First-principles data

* hexagonal HfSeTe (P6₃mc): PBE+D3(BJ) unit cell volume (6 atoms) 160.3 Å³
* cubic Sc₃WO₆ (Ia3̄): r2SCAN+U conventional cell volume 962.4 Å³, number of formula units Z 8
* K2MgNp2S6 (C2/m): r2SCAN+rVV10 volume of the unit cell 596.0 Å³, number of formula units Z 2, volume per atom 27.09 Å³
* ZrTa7 (P4/mmm): SOGGA unit cell volume 144.3 Å³, number of formula units Z 1
* cubic TaTiMn₄ (F4̄3m): PBEsol volume of the conventional unit cell (24 atoms) 299.2 Å³
* breithauptite (NiSb) (P63/mmc): PBEsol unit cell volume (4 atoms) 67.47 Å³
* triclinic AgC₂Se₂O₆F₆ (P1̄): HSE06+D3(BJ) unit cell volume (17 atoms) 260.8 Å³, volume per atom 15.34 Å³
* Sn3PbO4 (I4mm): LDA cell volume V 271.7 Å³, number of formula units Z 2
* tetragonal FeCo₂Zn (P4/mmm): PET-OMat-S (machine-learned potential) conventional cell volume (Z = 1) 46.60 Å³, volume per atom 11.65 Å³
* monoclinic Zn₂ScPd₂ (C2/m): r2SCAN volume of the conventional unit cell 158.4 Å³, number of formula units Z 2, volume per atom 15.84 Å³
* tetragonal Cd₂ZnSe₃ (I4̄m2): PBEsol cell volume 314.2 Å³, number of formula units Z 2, volume per atom 26.18 Å³
* tetragonal CaSc₂Au₃ (P4/mmm): LDA volume of the conventional unit cell (6 atoms) 117.2 Å³
* NaCl-type tin monosulfide: PBEsol unit cell volume 189.2 Å³, number of formula units Z 4
* B2 cobalt aluminide (Pm3̄m): PET-MAD-S 1.6 (machine-learned potential) volume of the conventional unit cell 22.43 Å³, number of formula units Z 1
* RbN3 (R-3m): mBEEF unit-cell volume (hexagonal axes, Z = 3) 284.3 Å³
* orthorhombic MnCo₂Sn₃ (Cmmm): r2SCAN unit-cell volume 214.4 Å³, number of atoms in the cell 12, volume per atom 17.87 Å³
* fcc magnesium: PBE volume of the conventional unit cell (4 atoms) 92.15 Å³, volume per atom 23.04 Å³
* 2H-tungsten diselenide: PBE+D3(BJ) volume of the unit cell 119.1 Å³, number of formula units Z 2
* trigonal W₃MoC₂Si₂ (P3m1): MS0 cell volume V 101.8 Å³, number of formula units Z 1
* Ta2C (Pnma): vdW-DF3-opt1 unit cell volume 164.3 Å³, number of formula units Z 4, volume per atom 13.69 Å³
* Ge4SSe3 (Pmc21): rev-vdW-DF2 cell volume (16 atoms) 365.4 Å³
* triclinic Cu₅V₂O₁₀ (P1̄): r2SCAN+U+rVV10 volume of the unit cell 200.4 Å³, number of atoms in the cell 17, volume per atom 11.79 Å³
* SrCaPb2O6 (Imm2): LDA conventional cell volume 280.1 Å³, number of formula units Z 2
* 4H-Si (P63/mmc): LDA conventional cell volume 156.4 Å³, number of atoms in the cell 8